{"formula": "In3AuP4", "sg": "I-42m", "xc": "DFT-PBEsol", "ΔEf [eV per atom]": -0.02}